DFT results

## tungsten tetrabromide oxide (I4, tetragonal)
r²SCAN+D4 results
magnetic moment per formula unit: 0.00 μB

## FeRh2 (I4/mmm, tetragonal)
DFT (r2SCAN) results
magnetic moment per formula unit: 0.00 μB

## GeSiO4 (C2/c, monoclinic)
hybrid DFT (HSE06) results
magnetic moment per formula unit: 0.00 μB

## ZrMnAs (F-43m)
DFT (r2SCAN) results
magnetic moment per formula unit: 2.00 μB

## Nb3W2Mo4 (I4/mmm, tetragonal)
DFT (r2SCAN) results
magnetic moment per formula unit: 0.00 μB

## ThGeSe (I4/mmm)
DFT (r2SCAN) results
magnetic moment per formula unit: 0.00 μB

## Mn7C (P2/m, monoclinic)
DFT (r2SCAN) results
magnetic moment per formula unit: 0.47 μB

## CaCuAsF (P4/nmm, tetragonal)
DFT (r2SCAN) results
magnetic moment per formula unit: 0.00 μB